InAs [P4/nmm] by DFT-LDA → lowest optical phonon at the zone centre (negative if imaginary) 56.94 cm⁻¹
Sr2IrH5 [I4mm], +3.6% uniaxial strain along [001] by r2SCAN meta-GGA → lowest optical phonon at the zone centre (negative if imaginary) 110.9 cm⁻¹
YGaF6 [Fm-3m] by PET-MAD-S 1.6+D3(BJ) (machine-learned potential) → lowest optical phonon at the zone centre (negative if imaginary) -49.03 cm⁻¹
B19 TiPt [Pmma], +4.5% uniaxial strain along [001], other dimensions held by MEAM (force field) → lowest optical phonon at the zone centre (negative if imaginary) 95.17 cm⁻¹
KNa$_{2}$SbO$_{4}$ [I$\bar{4}$2m] by DFT (PBEsol) → lowest optical phonon at the zone centre (negative if imaginary) 100.8 cm⁻¹, mean electronic relative permittivity 2.874, long-wavelength refractive index (mean over directions) 1.695, birefringence (extraordinary less ordinary index) 0.016
Sc$_{2}$InO [R$\bar{3}$m] by SevenNet-0 (machine-learned potential) (remark: doubtful: it relaxed to a cell whose proportions differ from the given one's by over 8%) → lowest optical phonon at the zone centre (negative if imaginary) 72.27 cm⁻¹
Ga$_{4}$N$_{3}$P [P3m1] by HSEsol → lowest optical phonon at the zone centre (negative if imaginary) 73.89 cm⁻¹
TaNb4Mo [Cmmm], +1% uniaxial strain along [100] by PET-OMAD-S (machine-learned potential) → lowest optical phonon at the zone centre (negative if imaginary) 107.8 cm⁻¹
In$_{4}$Te$_{2}$SeS [R3m] by rVV10 → lowest optical phonon at the zone centre (negative if imaginary) 19.98 cm⁻¹
CdBeSeTe [Pmm2] by DFT (PBEsol) → lowest optical phonon at the zone centre (negative if imaginary) 64.20 cm⁻¹, mean lattice thermal conductivity at 300 K 9.047 W/(m K), mean lattice thermal conductivity at 300 K with a single isotope of each element 9.368 W/(m K)
WPtAgAl [F-43m] by BLYP → lowest optical phonon at the zone centre (negative if imaginary) 81.32 cm⁻¹
CaMnRhP2 [I-4m2], -0.5% uniaxial strain along [100] by DFT (PBEsol) → lowest optical phonon at the zone centre (negative if imaginary) 182.4 cm⁻¹
MgCd$_{3}$S$_{3}$Te [Pmn2$_{1}$] by MACE-MPA-0 (machine-learned potential) → lowest optical phonon at the zone centre (negative if imaginary) 35.44 cm⁻¹
FeCo2Rh [I-4m2], at 4 GPa by SevenNet-l3i5 (machine-learned potential) → lowest optical phonon at the zone centre (negative if imaginary) 92.66 cm⁻¹
Cd$_{2}$Ge$_{2}$AsP$_{3}$ [C2], uniaxial strain ε = +1% along [100] by HSE06 hybrid DFT → lowest optical phonon at the zone centre (negative if imaginary) 62.04 cm⁻¹
CaLaPt$_{4}$ [Immm] by PET-OMat-S (machine-learned potential) → lowest optical phonon at the zone centre (negative if imaginary) 28.39 cm⁻¹
InCuSe$_{2}$ [R$\bar{3}$m], in the unit cell of YCuSe$_{2}$ by optPBE-vdW → lowest optical phonon at the zone centre (negative if imaginary) 63.28 cm⁻¹
MgNbRuNi [F$\bar{4}$3m] by DFT-LDA → lowest optical phonon at the zone centre (negative if imaginary) 174.8 cm⁻¹
WMo$_{2}$Cr [F$\bar{4}$3m], biaxially strained by -2.25% in the (001) plane, cell otherwise fixed by DFT (PBEsol) → lowest optical phonon at the zone centre (negative if imaginary) 193.7 cm⁻¹
Ti$_{3}$Mo$_{2}$ [R$\bar{3}$m] by MACE-MPA-0 (machine-learned potential) → lowest optical phonon at the zone centre (negative if imaginary) 167.6 cm⁻¹
KNa$_{2}$BiBr$_{6}$ [R3], +1.6% isotropic strain within the (0001) plane by DFT (PBEsol) → lowest optical phonon at the zone centre (negative if imaginary) 41.75 cm⁻¹
Li$_{4}$Sr$_{3}$SnPbN$_{6}$ [Cm] by MACE-MPA-0 (machine-learned potential) → lowest optical phonon at the zone centre (negative if imaginary) 28.61 cm⁻¹
CsYBiH [P3m1] by r²SCAN+D3(BJ)-ATM → lowest optical phonon at the zone centre (negative if imaginary) 45.79 cm⁻¹, mean electronic relative permittivity 5.402, long-wavelength refractive index (mean over directions) 2.324, birefringence (extraordinary less ordinary index) -0.388
PdRuF$_{6}$ [R$\bar{3}$], biaxially strained by +1% in the (0001) plane, cell otherwise fixed by DFT (PBEsol) → lowest optical phonon at the zone centre (negative if imaginary) 126.8 cm⁻¹
PbSnSSe [R3m], +2.4% isotropic strain within the (0001) plane by DFT (PBEsol) → lowest optical phonon at the zone centre (negative if imaginary) -27.77 cm⁻¹
MoAgCl6 [R-3] by PET-OMat-S (machine-learned potential) → lowest optical phonon at the zone centre (negative if imaginary) 40.52 cm⁻¹
Al4SnSiTe2 [I-4], on the lattice of Al4SnSiSe2 by DFT (PBEsol) → lowest optical phonon at the zone centre (negative if imaginary) 20.78 cm⁻¹
V2ZnCu [P4mm] by PET-MAD-S 1.6 (machine-learned potential) → lowest optical phonon at the zone centre (negative if imaginary) 162.2 cm⁻¹
CsBaGaCl$_{6}$ [P312] by MACE-MPA-0+D3(BJ) (machine-learned potential) → lowest optical phonon at the zone centre (negative if imaginary) -27.04 cm⁻¹
MgSc$_{3}$Mn$_{2}$ [P4/mmm], in the unit cell of MgSc$_{3}$Ru$_{2}$ by DFT (PBEsol) → lowest optical phonon at the zone centre (negative if imaginary) 98.20 cm⁻¹
tetragonal ordered HgS0.25Se0.25Te0.5 [I-42m, #121], +2.4% axial strain along [110] at fixed cross-section by DFT (PBEsol) → lowest optical phonon at the zone centre (negative if imaginary) 18.89 cm⁻¹
Pt5GaP [P4/mmm], -3% uniaxial strain along [110] by HSE06 hybrid DFT → lowest optical phonon at the zone centre (negative if imaginary) 60.51 cm⁻¹